DFT results

DFT (r2SCAN) predicts that CaZn2Al2 in P4/nmm, no. 129 has an ω_p of 6.08 eV, a square root of the mean-square Fermi velocity of 8.96 ×10⁵ m/s, a bulk resistivity × electron mean free path of 12.3 ×10⁻¹⁶ Ω m², an ω_p,min of 5.89 eV, a largest principal plasma frequency of 6.18 eV and a resistivity scaling figure of merit ρλ for the best axis of 11.7 ×10⁻¹⁶ Ω m².
DFT (r2SCAN) gives Sc5CoPt4 in P4/mmm, no. 123 a calculated band gap of 0.00 eV.
r2SCAN+rVV10 shifted to the HSE06 gap gives Cd5GeBr12 in C2/m, no. 12 a n(589 nm, E ⊥ ab) of 2.12, a refractive index n along [010] at λ = 589 nm of 2.17 and an index of refraction along a at a wavelength of 589 nm of 2.17.
DFT (r2SCAN) gives Zr6B2CS3 in C2/m, no. 12 a density of electronic states at ε_F of 0.34 per eV per atom.
DFT (r2SCAN) gives WPd2Ag in P4/mmm, no. 123 a ρλ along the worst axis of 11.5 ×10⁻¹⁶ Ω m².
HSE03 gives CrRh2Sn in I4/mmm (+2% uniaxial strain along [110], other dimensions held) a N(E) within ~0.4 eV of E_F of 0.387 states/eV per atom, a highest spin magnetic moment among all atomic sites of 3.551 Bohr magnetons, an energy difference ΔE with respect to the unstrained lattice of 5.827 meV per atom and a uniaxial tensile stress (negative in compression) of 5.883 GPa.
r2SCAN with HSE06 band edges predicts that a Nb-on-Hf substitution in RbHfF5 in Cmce, no. 64 has a trap level E_t − E_v (0/1-) of 7.07 eV and a trap depth E_c − E_t (0/1-) of 2.04 eV.
r2SCAN with HSE06 band edges gives N on Se's site in AgZn2AlSe4 in I-42m (in the growth that favours it most) (remark: further charges may be stable) a formation energy E_f of the defect with charge +1 for a Fermi level at the top of the valence band of 3.85 eV, a formation energy E_f of the defect with charge 0 for a Fermi level at the top of the valence band of 3.40 eV and a formation energy E_f of the defect with charge -1 for a Fermi level at the top of the valence band of 3.77 eV.
BLYP gives α-CoI2 in P-3m1, no. 164 (remark: it relaxed far from the starting structure) a calculated band gap of 0.31 eV.
DFT (r2SCAN) gives NbPdSi in Pnma, no. 62 (-1% (001) biaxial strain) a N(E) within ~0.4 eV of E_F of 0.528 states/eV per atom, an energy difference ΔE with respect to the unstrained lattice of 3.102 meV per atom and an avg. in-plane stress (+ = tension) of -3.339 GPa.
r2SCAN with HSE06 band edges gives Cl on O's site in TaVO5 in P21/c (site 4e at 0.42 0.24 0.55) (remark: further charges may be stable) a number of unpaired electrons (q = +1) of 0.00 and a number of unpaired electrons (q = 0) of 1.
DFT (r2SCAN) predicts that Mn7Ni in I4/mmm (remark: not the ground state; doubtful) has a V/N of 10.4 Å³/atom.
optB88-vdW predicts that Mn6CO2 in P-31m, no. 162 (at a pressure of 10 GPa) has a N(E) within ~0.2 eV of E_F of 1.025 states/eV per atom, a spin polarization near the Fermi level of 17.61 % and a highest spin magnetic moment among all atomic sites of 2.034 Bohr magnetons.
DFT (PBEsol) predicts that CsLuCdBr6 in P312, no. 149 has a static dielectric constant κ of 7.1.
r2SCAN+U+rVV10 predicts that C2H9FeNO7P2 in P-1, no. 2 has a mean-field transition temperature T_MF of 13 K and a Curie–Weiss temperature of -1.6 K.
DFT (r2SCAN) predicts that Si16C16HCl in P3m1 has a formation energy from the elements of -0.32 eV atom⁻¹.
r2SCAN with HSE06's shift predicts that amorphous Hf-Sr-O (cation ratio Hf:Sr = 54:46) (remark: a learned potential made the glass) has a calculated band gap energy by the Tauc method of 5.375 eV and a n (λ = 633 nm) of 1.897.
DFT (r2SCAN) predicts that WAl5 in P6_322, no. 182 has an ω_p of 4.07 eV, a square root of the mean-square Fermi velocity of 7.89 ×10⁵ m/s, a bulk resistivity × electron mean free path of 24.6 ×10⁻¹⁶ Ω m², an ω_p,min of 3.87 eV, a largest principal plasma frequency of 4.17 eV and a resistivity scaling figure of merit ρλ for the best axis of 23.1 ×10⁻¹⁶ Ω m².
DFT (r2SCAN) gives PrPd2Ga in Pnma, no. 62 an Im ε_inter at ħω = 0.5 eV of 69, an Im ε_inter at ħω = 0.75 eV of 42, an Im ε_inter at ħω = 1 eV of 33, an Im ε_inter at ħω = 1.25 eV of 23, an Im ε_inter at ħω = 1.5 eV of 27 and an Im ε_inter at ħω = 2 eV of 17.
DFT (r2SCAN) gives Li2Ba2Se3 in Pbam, no. 55 (non-spin-polarized) a density of 4.59 g cm⁻³ and a cohesion energy of 4.02 eV atom⁻¹.
r2SCAN+rVV10 predicts that NaPb2BiCl8 in P2/m, no. 10 has an EFG V_zz (Bi) of -5.88 ×10²¹ V/m², a η of the EFG at Bi of 0.10, an absolute value of the nuclear quadrupole coupling constant of bismuth of 60.0 MHz and a highest-frequency Bi NQR line of 9.99 MHz.
r2SCAN+U gives PaHfMoO6 in P-31c a calculated E_g^dir of 2.66 eV and a calculated E_g (with SOC) of 2.54 eV.
HSE06 + SOC predicts that n-type carriers in Pb2O(OH)I in C2/m, no. 12 has a peak τ-scaled power factor σS²/τ at 300 K of 6.5 ×10¹⁰ W/(m K² s), a peak τ-scaled power factor σS²/τ at 600 K of 19 ×10¹⁰ W/(m K² s) and a peak τ-scaled power factor σS²/τ at 900 K of 28 ×10¹⁰ W/(m K² s).
hybrid DFT (HSE06) predicts that In on the Cd site in CdIn2GeAs4 in I-42m, no. 121 has a trap level E_t − E_v (1+/0) of 0.47 eV and a trap depth E_c − E_t (1+/0) of 0.00 eV.
DFT (r2SCAN) predicts that Nb8Al in Fmmm (remark: metallic, and in good metals electrons carry most of the heat) has a K/G of 3.48, a speed of sound (longitudinal) of 5.43 km s⁻¹, a S-wave velocity V_S of 2.47 km s⁻¹, a Debye-averaged speed of sound of 2.79 km s⁻¹, a Debye characteristic temperature of 318 K and a lower limit of lattice thermal conductivity of 0.85 W/(m K).
hybrid DFT (HSE06) predicts that Sr2IrO5 in Pnma, no. 62 has a calculated band gap of 1.96 eV.
r2SCAN+rVV10 shifted to the HSE06 gap predicts that Rb3CePm2S6 in C2/m, no. 12 has a n(589 nm, E ⊥ ab) of 1.99, a refractive index n along [010] at λ = 589 nm of 2.09 and an index of refraction along a at a wavelength of 589 nm of 2.09.
DFT (r2SCAN) predicts that a (110)-oriented Ni3Te2Se4 surface in C2/m, no. 12 (slab thickness = 10.8 Å) has an average distance from each atom to its closest neighbor of 2.373 Å, a vertical distance between the film's topmost and bottommost nuclei of 10.16 Å and a minimum nearest-neighbour distance of 2.245 Å.
DFT (r2SCAN) predicts that SmCoGe in Pnma, no. 62 has a B_0 of 67 GPa.
DFT (r2SCAN) predicts that a (110)-oriented ordered TiRu2Sn0.5Ge0.5 surface in I4_1/amd, no. 141 has a work function of 4.37 eV.
MACE-MPA-0 (machine-learned potential) predicts that AgCuSe2 in P2_1/c, no. 14 has a B_0 of 35 GPa.
hybrid DFT (HSE06) gives Cl on O's site next to N on O's site in monoclinic ZrO2 in P21/c a metastable trap level E_t − E_v (4+/3+) of 1.24 eV, a metastable trap depth E_c − E_t (4+/3+) of 3.97 eV, a metastable trap level E_t − E_v (1+/0) of 1.53 eV and a metastable trap depth E_c − E_t (1+/0) of 3.67 eV.